Computed values

When Ti3Fe4As4 (Pm, #6) is calculated with r2SCAN meta-GGA, the resistivity times mean free path along worst axis is 80.2 ×10⁻¹⁶ Ω m².
When Sr4Ag3Ga (Pmm2, #25) is calculated with r2SCAN meta-GGA, the resistivity times mean free path along worst axis is 39.3 ×10⁻¹⁶ Ω m².
We ran r2SCAN meta-GGA on Sr2ZnGa7 (P-4m2, #115) and found that its resistivity times mean free path along worst axis is 50.5 ×10⁻¹⁶ Ω m².
We ran r2SCAN meta-GGA on Ba3Pd2Ge4 (C2/m, #12) and found that its resistivity times mean free path along worst axis is 215 ×10⁻¹⁶ Ω m².
We ran r2SCAN meta-GGA on La2Pd3Al5 (Ibam, #72) and found that its resistivity times mean free path along worst axis is 39.3 ×10⁻¹⁶ Ω m².
We ran r2SCAN+rVV10 on Ca3PdSb3 (C2/m, #12) and found that its resistivity times mean free path along worst axis is 73.3 ×10⁻¹⁶ Ω m².
When Zr2CuIn (P4/mmm) is calculated with r2SCAN meta-GGA, the resistivity times mean free path along worst axis is 28.2 ×10⁻¹⁶ Ω m².
When NiGeAs4 (P2_1/c, #14) is calculated with r2SCAN meta-GGA, the resistivity times mean free path along worst axis is 40.4 ×10⁻¹⁶ Ω m².